Simulation summary

When monoclinic Li$_{2}$Ge$_{2}$Te$_{3}$ in Cm is calculated with r²SCAN, the cell volume (Z = 2) is 366.9 Å³ and the volume per atom is 26.21 Å³.